Computed values

V₂Te in I4/mmm / MS2 / electronic density of states near the Fermi level (within about 0.2 eV) 1.145 states/eV per atom / average v_F 2.926 10⁵ m/s
Au₄V in I4/mmm, -3% biaxial strain in the (001) plane / r2SCAN / electronic density of states near the Fermi level (within about 0.2 eV) 0.572 states/eV per atom / mean in-plane stress σ_∥ (positive = tensile) -4.449 GPa
BaCu2Al, (10-10) film, about 7 Å thick (on the ordered crystal's own axes), with Ag for the outermost Cu / HSE06 (remark: doubtful) / electronic density of states near the Fermi level (within about 0.2 eV) 0.424 states/eV per atom
TaWCN in Pm / r2SCAN / electronic density of states near the Fermi level (within about 0.2 eV) 0.059 states/eV per atom
Ru₂CeAs₂ in I4/mmm, +2% biaxial strain in the (001) plane / r²SCAN-L / electronic density of states near the Fermi level (within about 0.2 eV) 1.120 states/eV per atom / spin polarization near E_F 56.38 % / maximum atom-resolved spin moment 0.870 μ_B
Zn₈Ge in I4/mmm / HSE12 / electronic density of states near the Fermi level (within about 0.2 eV) 0.244 states/eV per atom
SnInAu₂Ba(110) surface in P4/nmm, 4.9 Å film / r²SCAN+SOC / electronic density of states near the Fermi level (within about 0.2 eV) 0.650 states/eV per atom
CoFe3Ni4 in P4/mmm, +3% shear strain between [100] and [001] / PBEsol / electronic density of states near the Fermi level (within about 0.2 eV) 0.760 states/eV per atom / spin polarization near E_F -45.33 % / maximum atom-resolved spin moment 2.508 μ_B / energy difference ΔE with respect to the unstrained lattice 4.474 meV/atom / σ_shear 4.439 GPa